Calculations on Cd2 S3 Zn1 (space group P3m1, No. 156) with MACE-MPA-0 (machine-learned potential) yield a volume of the conventional unit cell (6 atoms) of 145.2 Å³.